First-principles data

## O6 Si2 Sn1 [C2/c]
r2SCAN meta-GGA results
magnetic moment per formula unit: 0.00 μB